Computed values

compound  space group  case  functional  remark  result
trigonal Ag1 S2 Y1  P3m1, No. 156  -  DFT (r2SCAN)  signs depend on the cell's orientation  22 component of the linear electro-optic tensor r 3.93 pm/V; 51 component of the linear electro-optic tensor r -2.57 pm/V; 13 component of the linear electro-optic tensor r -0.92 pm/V; 33 component of the linear electro-optic tensor r 0.45 pm/V
tetragonal Al4 Br4 La5  I4/mcm, No. 140  -  r²SCAN+rVV10  -  formation enthalpy -1.28 eV/atom
K2NaVI6  R-3  -  r²SCAN+U+rVV10  -  electron DOS effective mass 2.8 m₀; effective density of states for electrons at T = 300 K 1.2e+20 cm⁻³; gap to the next-higher conduction band in the same spin channel 1.00 eV; spin splitting between the conduction band edges 1.29 eV; mh 1.2 m₀; hole DOS mass mdh 0.95 m₀
palladium ditelluride (0001) contact on RbErS2(0001)  -  -  r²SCAN+rVV10 with HSE06 band edges  this method failed a lab check: a barrier's change between two metals on one substrate; 4f levels left out  electron Schottky barrier 2.89 eV; hole Schottky barrier 0.27 eV
In2Al3BiSb4  R3m  -  HSE06+D3  -  energy above the convex hull of competing phases 42 meV per atom
monoclinic Ca1 Ga5 Si3  C2/m, No. 12  -  DFT (r2SCAN)  -  ρ 4.21 g/cc; energy above the convex hull of competing phases 144 meV per atom; atomization energy per atom 3.46 eV/atom; total density of states (TDOS) at EF 0.14 per eV per atom
tetragonal Al1 Co1 Ga1 O4  P41, No. 76  at 300 K  r²SCAN+U  -  κph 27 W/m-K; monoisotopic lattice thermal conductivity 28 W/m-K; phonon thermal conductivity κph in grains of size 100 nm 9.6 W/m-K; lattice heat diffusivity 9.1 mm²/s; constant-volume heat capacity 3.03 MJ/(m³ K); specific-heat-weighted anharmonic phonon linewidth in percent of frequency 0.90
orthorhombic Fe1 Ir3 Nb2  Cmmm, No. 65  -  r²SCAN+rVV10  -  magnetic moment per atom 0.21 μB per atom